Simulation summary

[r²SCAN] CaZrGeO5 (space group P-1, triclinic): mean on site force constant (Ca) = 108 N/m, mean on site force constant (Zr) = 360 N/m, mean on site force constant (Ge) = 584 N/m, mean on site force constant (O) = 231 N/m
[r²SCAN] Mg3HfZr2N6 (space group C2/m, monoclinic): mean on site force constant (Mg) = 124 N/m, mean on site force constant (Hf) = 314 N/m, mean on site force constant (Zr) = 314 N/m, mean on site force constant (N) = 210 N/m
[r²SCAN] Ru2VGa (space group Fm-3m): mean on site force constant (Ru) = 238 N/m, mean on site force constant (V) = 156 N/m, mean on site force constant (Ga) = 182 N/m
[r²SCAN+U] perovskite erbium chromite: mean on site force constant (Er) = 237 N/m, mean on site force constant (Cr) = 384 N/m, mean on site force constant (O) = 217 N/m
[r²SCAN] La4Ge3 (space group I-43d, cubic): mean on site force constant (La) = 77 N/m, mean on site force constant (Ge) = 73 N/m
[r²SCAN] AgSi2BO6 (space group C2/c): mean on site force constant (Ag) = 97 N/m, mean on site force constant (Si) = 740 N/m, mean on site force constant (B) = 481 N/m, mean on site force constant (O) = 392 N/m
[r²SCAN] Sr4Ta2O9 (space group P-3c1): mean on site force constant (Sr) = 135 N/m, mean on site force constant (Ta) = 540 N/m, mean on site force constant (O) = 191 N/m
[r²SCAN] Ni4Pt (space group I4/m, tetragonal): mean on site force constant (Ni) = 145 N/m, mean on site force constant (Pt) = 224 N/m